Computed values

KLiVF6 (C2, monoclinic) was studied in r2SCAN+U, where its average volume per atom equals 15 Å³ per atom. Within r2SCAN+U, BaDyFe4O7 (P2_1, monoclinic) is found to have a VBM offset between the two spin channels of 0.08 eV and an onset of opposite-spin states above the bottom of the conduction band of 0.17 eV.